Calculated properties

Compound	Symmetry	Functional	Calculated band gap Eg [eV]
Bi₂Au₃Na₂Cs	P3̄m1	HSE06	0.36